Simulation summary

Formula	Space group	Method	Band gap calculated with the GLLB-SC functional [eV]
Ba3In2O5Te	P4/mmm	GLLB-SC	0.59